CrCo12Sn3 in P4/mmm by PBEsol+DMFT => largest lasting moment of a d shell in the paramagnet 0.723 μB, largest instantaneous moment of a d shell 2.040 μB, mass enhancement of the quasiparticles 2.082